Simulation summary

crystal; symmetry; case; theory; energy relative to the unstrained cell [meV/atom]; mean in-plane stress, positive in tension [GPa]
rhombohedral NaScPb2O6; R3; biaxially strained by +1% in the (10-10) plane, cell otherwise fixed; MACE-MPA-0 (machine-learned potential); 1.766; 1.981